First-principles data

According to r²SCAN, Mg2RhH6 (space group Fm-3m) has a unit cell volume (Z = 4) of 284.4 Å³ and a volume per atom of 7.900 Å³. At the HSE12 level, ZrFe2Sb (space group P63/mmc, No. 194) (remark: not the ground state) shows a unit cell volume (8 atoms) of 141.1 Å³ and a volume per atom of 17.63 Å³.